Computed values

LiMgPdSn in F-43m was studied in DFT-PBEsol, where its volume of the conventional unit cell (16 atoms) equals 265.5 Å³ and its volume per atom equals 16.60 Å³.

Within DFT (LDA), Li2ScTa in Pmm2 is found to have a volume of the conventional unit cell (Z = 1) of 71.16 Å³.

F6Fr2Hf in P-3m1 was studied in PET-MAD-S 1.6 (machine-learned potential), where its volume of the conventional unit cell equals 197.2 Å³ and its number of formula units Z equals 1.

Within SevenNet-0 (machine-learned potential), Pb6MgSe7 in I4/mmm is found to have a volume of the conventional unit cell of 813.0 Å³ and a number of atoms in the cell of 28.

PdPtSi2 in Pmn21 was studied in HISS, where its volume of the conventional unit cell (Z = 2) equals 116.9 Å³ and its volume per atom equals 14.62 Å³.

Within DFT (LDA), GeSe2Sn in Pmc21 is found to have a volume of the conventional unit cell of 189.9 Å³, a number of formula units Z of 2 and a volume per atom of 23.74 Å³.

Al8Ta2W in C2/m was studied in DFT-r2SCAN, where its volume of the conventional unit cell (Z = 2) equals 340.9 Å³ and its volume per atom equals 15.49 Å³.

Tb2MnSbO7 in Imma was studied in r²SCAN+U, where its volume of the conventional unit cell equals 539.4 Å³, its number of formula units Z equals 4 and its volume per atom equals 12.26 Å³.

Within DFT-r2SCAN, Al3Ba6IrO15Sc2 in P-6m2 is found to have a volume of the conventional unit cell of 849.4 Å³ and a number of atoms in the cell of 54.

N2SnZn in P-6m2 was studied in rVV10, where its volume of the conventional unit cell (Z = 1) equals 63.19 Å³.

HfO6Pb2Sn in Pmm2 was studied in DFT-PBE, where its volume of the conventional unit cell (10 atoms) equals 146.2 Å³ and its volume per atom equals 14.62 Å³.

Within DFT-r2SCAN, Nb2Ta in Fd-3m is found to have a volume of the conventional unit cell of 444.2 Å³ and a number of atoms in the cell of 24.

Within DFT-r2SCAN, O50P2W15 in R-3 is found to have a volume of the conventional unit cell (hexagonal axes) of 3208 Å³ and a number of atoms in the cell of 201.

Within DFT-PBEsol, HfN3NbTi in I4mm is found to have a volume of the conventional unit cell (12 atoms) of 125.9 Å³.

Within DFT-r2SCAN, KSbO3-type Bi3O11Ru3 is found to have a volume of the conventional unit cell of 807.2 Å³ and a number of atoms in the cell of 68.

Within r²SCAN+rVV10, Th3P4-type As4Th3 is found to have a volume of the conventional unit cell of 698.3 Å³ and a number of atoms in the cell of 28.